At the DFT-r2SCAN level, orthorhombic Nd₂TiO₅ (temperature: 300 K) shows a percentage ratio of third-order to harmonic forces under classical thermal sampling of 14, a 100 × τ_4ph⁻¹/τ_total⁻¹ for heat-carrying modes of 4 and a coherence contribution to lattice thermal conductivity in percent of 9. According to r2SCAN+rVV10, ZnCr2Te4 (Fd-3m) (at 300 K) has a percentage ratio of third-order to harmonic forces under classical thermal sampling of 18, a 100 × τ_4ph⁻¹/τ_total⁻¹ for heat-carrying modes of 6 and a coherence contribution to lattice thermal conductivity in percent of 2. At the DFT-r2SCAN level, Pd₃(AsO₄)₂ (P1̄) (temperature: 600 K) shows a percentage ratio of third-order to harmonic forces under classical thermal sampling of 24, a 100 × τ_4ph⁻¹/τ_total⁻¹ for heat-carrying modes of 25 and a coherence contribution to lattice thermal conductivity in percent of 9. At the DFT-r2SCAN level, SmMoO₄Cl (C2/m) (temperature: 300 K) shows a percentage ratio of third-order to harmonic forces under classical thermal sampling of 14, a 100 × τ_4ph⁻¹/τ_total⁻¹ for heat-carrying modes of 24 and a coherence contribution to lattice thermal conductivity in percent of 16. According to r2SCAN+U, K2CoV2O7 (P-421m) (at 300 K) has a percentage ratio of third-order to harmonic forces under classical thermal sampling of 16. According to DFT-r2SCAN, dolomite-type SrMg(CO₃)₂ (temperature: 300 K) has a percentage ratio of third-order to harmonic forces under classical thermal sampling of 13. According to r2SCAN+U, CoIn₂TeO₈ (Cmmm) (temperature: 600 K) has a percentage ratio of third-order to harmonic forces under classical thermal sampling of 22, a 100 × τ_4ph⁻¹/τ_total⁻¹ for heat-carrying modes of 11 and a coherence contribution to lattice thermal conductivity in percent of 15. At the DFT-r2SCAN level, zircon-type ytterbium orthoarsenate (temperature: 600 K) shows a percentage ratio of third-order to harmonic forces under classical thermal sampling of 20, a 100 × τ_4ph⁻¹/τ_total⁻¹ for heat-carrying modes of 12 and a coherence contribution to lattice thermal conductivity in percent of 11. At the DFT-r2SCAN level, Na₄B₂O₅ (C2/c) (temperature: 300 K) shows a percentage ratio of third-order to harmonic forces under classical thermal sampling of 15, a 100 × τ_4ph⁻¹/τ_total⁻¹ for heat-carrying modes of 20 and a coherence contribution to lattice thermal conductivity in percent of 32. According to DFT-r2SCAN, Ca₂ZrTiO₆ (P2₁/c) (temperature: 600 K) has a percentage ratio of third-order to harmonic forces under classical thermal sampling of 21, a 100 × τ_4ph⁻¹/τ_total⁻¹ for heat-carrying modes of 18 and a coherence contribution to lattice thermal conductivity in percent of 42.